Compound  Symmetry  Method  Specific heat capacity at room temperature [J/(g K)]
TaBa2N3  C2/c, no. 15  DFT (r2SCAN)  0.252
tetragonal YOF  -  DFT (r2SCAN)  0.513
chalcopyrite GaAgTe2  -  r2SCAN+rVV10  0.224
fergusonite TaLuO4  C2/c, no. 15  DFT (r2SCAN)  0.274
c-In2O3  -  DFT (r2SCAN)  0.362
chalcopyrite InCuSe2  -  DFT (r2SCAN)  0.287
spinel Fe2MnO4  Fd-3m, no. 227  r2SCAN+U  0.600
ordered Ga0.875Al0.125As  F-43m, no. 216  DFT (r2SCAN)  0.332